DFT results

Calculations on a beryllium atom occupying a tantalum site (Be(Ta)) in amorphous Ta₂O₅ with hybrid DFT (HSE06) (remark: this method missed its lab check; a learned potential made the glass; only 2 of 6 sites gave a value) yield a standard deviation of the vertical -3 → -2 trap level above the valence band edge, taken over sites of 0.02 eV.